Compound & Space group & System & Theory & Remark & Result \\
\hline
Nb4CN3 & P-3m1 & - & GGA-PBEsol & - & bulk resistivity at room temperature 20.8 uOhm cm \\
BaSiO3 & P212121 & - & r2SCAN with HSE06 band edges & only lower bounds & n-type Fermi-level limit below the conduction band edge 0.78 eV \\
La$_{2}$SbTe$_{3}$ & P4/nmm & - & HSE06 & - & calculated E$_{gap}$ with SO coupling 0.00 eV \\
layered hexagonal MgMoN$_{2}$ & - & V$_{Mo}$ center, at the chemical potential limit most favorable to the defect & r2SCAN with HSE06 band edges & further charges may be stable & energy of defect formation with the Fermi level at the gap centre 4.88 eV \\
Ba$_{7}$Bi$_{2}$O$_{2}$Sb & I4/mmm & - & r2SCAN+rVV10 & - & Bi-site V$_{zz}$ -11.9 ×10²¹ V/m²; η$_{Q}$(Bi) 0.00; size of the Bi NMR quadrupolar coupling C$_{Q}$ 121 MHz; max. NQR freq. (Bi) 20.2 MHz; O-site V$_{zz}$ 2.42 ×10²¹ V/m²; η$_{Q}$(O) 0.00 \\
Ga$_{2}$IrSc$_{8}$ & C2/m & - & r²SCAN & - & scandium 3d occupation number per atom 1.8; scandium 3d band centre (filled states only, Fermi level at zero) -1.47 eV; iridium 5d occupation number per atom 8.0; iridium 5d band centre (filled states only, Fermi level at zero) -3.18 eV; gallium 4s occupation number per atom 1.3; gallium 4s band centre (filled states only, Fermi level at zero) -6.63 eV \\
tetragonal InGaP$_{2}$ (100) [zincblende (110)] with an orthorhombic CrB (010) overlayer & - & - & r2SCAN+rVV10 with HSE06 band edges & this method failed a lab check: a barrier's change between two metals on one substrate & n-type SBH 0.833 eV; p-type SBH 0.948 eV \\
Ba2(NO3)(OH)3 & P-62m & electrons & r2SCAN + SOC & The electrons are so heavy that they may hop rather than move in bands, which the calculation assumes & maximum power factor divided by relaxation time at 300 K 5.8 ×10¹⁰ W/(m K² s); maximum power factor divided by relaxation time at 600 K 8.9 ×10¹⁰ W/(m K² s); maximum power factor divided by relaxation time at 900 K 9.3 ×10¹⁰ W/(m K² s) \\
CrHgO$_{6}$Te & C2/c & - & r²SCAN & - & magnetization M 0.00 μB/atom \\
AsSb$_{3}$Sn$_{2}$Zn$_{2}$ & C2 & - & r2SCAN + SOC & The undoped crystal's own electrons and holes change the coefficient by 10 μV/K or more up to 10¹⁸ per cm³ at 300 K, up to 10¹⁹ at 600 K and up to 10²⁰ at 900 K, and the second set's often at heavier doping and lower temperature too. Those values, of which some even have their sign reversed, hang on the gap, and on giving electrons and holes the same relaxation time. r2SCAN usually makes a gap too narrow. HSE06 gives these bands a gap of 0.35 eV & intrinsic S at 600 K -90 uV/K; intrinsic S at 900 K -76 uV/K \\
iron(III) borate & Pnma & - & r2SCAN+U & - & iron 3d occupation number per atom 5.6; centre of gravity of the occupied Fe 3d states with respect to the top of the valence band -5.88 eV; boron 2p occupation number per atom 1.0; centre of gravity of the occupied B 2p states with respect to the top of the valence band -5.03 eV; oxygen 2p occupation number per atom 5.0; centre of gravity of the occupied O 2p states with respect to the top of the valence band -3.27 eV \\
PbSSeSn & Pmm2 & - & r²SCAN & doubtful: it includes the strain energy of another functional's geometry & heat of formation -0.55 eV per atom \\
Sc3Ti2GaCo6 & Immm & - & rev-vdW-DF2 & - & magnetization M 0.17 μB/atom \\
Al$_{4}$Co$_{5}$Cr & P4/mmm & - & r²SCAN & - & normalized volume derivative of the magnetic moment, (V/M)(dM/dV) 1.53; K 196 GPa \\
N$_{4}$Ta$_{2}$Y & Cmcm & - & r²SCAN & - & bulk modulus K 268 GPa \\
AgBaBi & P6$_{3}$/mmc & - & r2SCAN+rVV10 & - & C$_{11}$ 95.5 GPa; C$_{12}$ 34.0 GPa; C$_{13}$ 21.0 GPa; C$_{33}$ 48.4 GPa; C$_{44}$ 24.5 GPa \\
Ag$_{12}$Al$_{11}$AsS$_{12}$Se$_{12}$ & P1 & - & r2SCANh & - & heat of formation -0.79 eV per atom \\
lead(II) squarate & I4$_{1}$/amd & neutral V$_{C}$ center (3-fold site), periodic cell with 36 atoms & r²SCAN & - & net spin magnetisation per cell 2 μB; highest spin moment of any atom 0.686 μB \\
AgRhSe$_{2}$ & C2/m & - & r²SCAN & - & distance to the convex hull 37 meV per atom; cohesive energy of the solid 3.69 eV per atom; crystallographic density D$_{x}$ 7.37 g/cm^3 \\
BiHLa$_{2}$NO$_{2}$SbTh$_{2}$ & Pmm2 & - & r²SCAN & - & magnetization M 0.00 μB/atom \\
Pd$_{3}$SmTe$_{4}$ & Pm$\bar{3}$n & - & r²SCAN & 4f moments left out & magnetization M 0.00 μB/atom \\
Ba$_{2}$CeLi$_{2}$Se$_{5}$ & C2/m & - & r2SCAN+rVV10 & - & barium 5p occupation number per atom 6.0; centre of gravity of the occupied Ba 5p states with respect to the top of the valence band -12.09 eV; cerium 5d occupation number per atom 2.2; cerium 4f occupation number per atom 1.0; centre of gravity of the occupied Ce 4f states with respect to the top of the valence band -0.69 eV; selenium 4p occupation number per atom 5.0 \\
MgSe$_{4}$Zn$_{3}$ & Pm & - & HSE06 & - & min. optical phonon freq. at Γ (imag. as negative) 53.36 cm-1 \\
C$_{22}$H$_{24}$N$_{4}$O$_{10}$ & P$\bar{1}$ & - & r2SCAN+rVV10 & - & splitting of the top two valence bands 0.31 eV \\